Simulation summary

Calculations on CaHf2Be3 (R-3m) with r2SCAN yield a cell volume V (hexagonal axes, Z = 6) of 670.0 Å³ and a volume per atom of 18.61 Å³.
Calculations on Y3TiN4 (Pm-3m) with SevenNet-l3i5 (machine-learned potential) yield a cell volume V (Z = 1) of 108.8 Å³ and a volume per atom of 13.61 Å³.
Calculations on RbNaS (P4/nmm) with HSE06 yield a cell volume V (Z = 2) of 167.5 Å³ and a volume per atom of 27.91 Å³.
With r2SCAN, we obtain for Ba2Sr3Zn7 (P-62m) a cell volume V of 366.0 Å³ and a number of atoms in the cell of 12.
With r2SCAN, we obtain for Ba2SnPbO6 (P4/mmm) a cell volume V of 150.0 Å³, a number of formula units Z of 1 and a volume per atom of 15.00 Å³.
With r2SCAN, we obtain for PtMn (P4/mmm) (remark: not the ground state) a cell volume V of 30.03 Å³ and a number of formula units Z of 1.
Calculations on cubic perovskite lithium barium fluoride with HSE06 yield a cell volume V of 63.80 Å³, a number of atoms in the cell of 5 and a volume per atom of 12.76 Å³.
With SevenNet-l3i5 (machine-learned potential), we obtain for Zr4GaCdC2 (P-6m2) a cell volume V of 143.9 Å³ and a number of formula units Z of 1.
With SCAN, we obtain for Sr2TiSnO6 (P4/mmm) a cell volume V (10 atoms) of 126.7 Å³.
Calculations on In2AlP3 (P3m1) with PBEsol+D3(BJ) yield a cell volume V (6 atoms) of 140.6 Å³.
With PBEsol, we obtain for Hf3TiBi2P2 (P3m1) a cell volume V of 160.9 Å³ and a number of formula units Z of 1.
With r2SCAN+SOC, we obtain for BaZnSn (C2/m) a cell volume V (12 atoms) of 348.8 Å³.
With PET-OMat-S (machine-learned potential), we obtain for Ga2Al2N3P (P3m1) a cell volume V (8 atoms) of 104.7 Å³.
Calculations on NaZn2F6 (P-31m) with r2SCAN yield a cell volume V of 113.9 Å³, a number of formula units Z of 1 and a volume per atom of 12.65 Å³.
With EAM (force field), we obtain for TiMg (P4/mmm) a cell volume V (Z = 1) of 39.22 Å³.
With PBEsol, we obtain for Hf3O (R-3c) a cell volume V (hexagonal axes) of 402.2 Å³ and a number of atoms in the cell of 24.